First-principles data

Formula	Space group	Method	Result	experimental value
1T-Nb2CS2	P-3m1	r²SCAN	total e–ph coupling constant 0.88; share of the total EPC constant due to the three lowest-frequency phonon branches 69 %; superconducting Tc 8.6 K; superconducting critical temperature Tc (anisotropic calculation) 8.6 K; McMillan Tc 9.4 K; Tc (Allen-Dynes) 10 K	Nb2CS2 (MXene): superconducting temperature = 6.4 K (S-terminated MXene)
CsCl-type InLa	#221	r²SCAN	total e–ph coupling constant 0.25; share of the total EPC constant due to the three lowest-frequency phonon branches 72 %; superconducting Tc 0.00 K; superconducting critical temperature Tc (anisotropic calculation) 0.00 K; phonon-enhanced Sommerfeld coefficient 2.5 mJ/(K² mol of formula units); total density of states at EF (spin up + spin down) 0.42 per eV per atom	-